Simulation summary

r²SCAN run on Co-Ir-Zn compound CoIrZn6 [No. 25] finished: enthalpy of formation = -0.12 eV per atom